First-principles data

## MoRuZn (I4mm)
r2SCAN results
PDOS(EF) of molybdenum 4d orbitals per eV per atom of Mo: 0.73
PDOS(EF) of ruthenium 4d orbitals per eV per atom of Ru: 0.52
PDOS(EF) of zinc 3d orbitals per eV per atom of Zn: 0.023

## Co2FeS4 (Fd-3m)
r2SCAN results
average spin moment ms per Fe site including the moments it induces: 3.67 Bohr magnetons

## arsenene monolayer supported on Mo(110)
r²SCAN+rVV10 results
work of separation without relaxation: 1.955 J m⁻²
height of the monolayer above the substrate surface: 2.378 Å
contact work function: 4.740 eV
change in vacuum level upon adsorption of the 2D material: -0.212 eV

## interstitial F at the Er3Si5(0001)/Si(111) interface, 1.3×10¹⁴ per cm²
HSE06 results
remark: an idealized interface; the same calculation in r2SCAN failed its lab check
interface segregation energy E_seg with respect to bulk Si: -3.49 eV
dopant energy at the interface relative to that in bulk Er3Si5: -1.12 eV
impurity energy in bulk Er3Si5 relative to bulk silicon: -2.37 eV

## Ba2YbUO6 (P-1)
r²SCAN+U results
net magnetic moment μ: 0.00 μ_B/atom

## YAlGe2 (I4/mmm)
r2SCAN results
C11: 142 GPa
C12: 48.7 GPa
C13: 40.5 GPa
C33: 83.4 GPa
C44: 51.6 GPa
C66: 50.6 GPa

## 50.4Y2O3–29.5ZrO2–15.5HfO2–4.7Ta2O5 glass (mol%)
r²SCAN+rVV10 results
remark: a learned potential made the glass
harmonic lattice specific heat CV at 500 K: 0.468 J/(g K)
harmonic lattice specific heat CV at 600 K: 0.481 J/(g K)

## Tb3Mn2C6 (P63/m)
r2SCAN results
rms displacement of Tb along c at 298 K: 0.069 Å
Tb RMS displacement ⊥ c at 298 K: 0.069 Å
rms displacement of Mn along c at 298 K: 0.068 Å
Mn RMS displacement ⊥ c at 298 K: 0.064 Å
rms displacement of C along c at 298 K: 0.081 Å
C RMS displacement ⊥ c at 298 K: 0.075 Å

## CaCdSe2 (P4/mmm)
PBEsol results
near-Fermi-level density of states (DOS, window half-width ≈ 0.2 eV): 0.161 states/eV per atom
⟨vF⟩: 3.429 10⁵ m/s
VRH shear modulus G: 30.27 GPa
VRH Young's modulus: 77.68 GPa
elastic stiffness coefficient c11: 100.3 GPa
elastic stiffness coefficient c12: 47.16 GPa

## Y2NiPd (Pmc2_1)
r2SCAN results
Bader volume averaged over Y sites: 16.6 Å³
Bader volume averaged over Ni sites: 24.0 Å³
Bader volume averaged over Pd sites: 27.6 Å³

## P63/mmc Ta4AlC3(0001) on Cmce LaOS(110)
r²SCAN+rVV10 with HSE06 band edges results
remark: this method failed a lab check: a barrier's change between two metals on one substrate
Schottky barrier to the conduction band: 2.54 eV
Schottky barrier to the valence band: -0.02 eV

## TiRh4Zn2In (P4/mmm)
r2SCAN results
N(EF): 0.21 per eV per atom

## C14H8CdN4O4 (P21/c)
r²SCAN+rVV10 results
mean net atomic charge of Cd from Bader analysis: 1.40 e
mean net atomic charge of C from Bader analysis: 0.56 e
mean net atomic charge of O from Bader analysis: -1.27 e
mean net atomic charge of N from Bader analysis: -1.33 e
mean net atomic charge of H from Bader analysis: 0.14 e

## Mg3Ti2O7 (Cmc21)
r2SCAN results
powder SHG coefficient: 5.99 pm/V
d_max for E(2ω) ∥ E(ω): 12.1 pm/V
nonlinear optical Miller delta δM: 0.120 pm/V

## chalcopyrite BeSiAs2
r2SCAN results
phononic thermal conductivity κph parallel to the crystallographic a axis at 300 K from the BTE at the r2SCAN level: 123.16 W/(m·K)
lattice thermal cond. κ_latt ∥ b (T = 300 K, r2SCAN, Boltzmann eq.): 123.16 W/(m·K)
lattice thermal conductivity along the c axis at 300 K (BTE, r2SCAN): 124.72 W/(m·K)
MFP below which phonons contribute 50% of κ_lat at 300 K (r²SCAN, BTE): 383.0 nm
isotope-pure κph at T = 300 K, averaged over directions (BTE, r2SCAN): 124.88 W/(m·K)
four-phonon (4ph) share of scattering among the phonons responsible for heat transport at 300 K from the Peierls–Boltzmann equation in r2SCAN: 14.0 %

## PtSn4-type IrSn4, +2% uniaxial strain along [001]
vdW-DF2 results
remark: doubtful
near-Fermi-level density of states (DOS, window half-width ≈ 0.2 eV): 0.425 states/eV per atom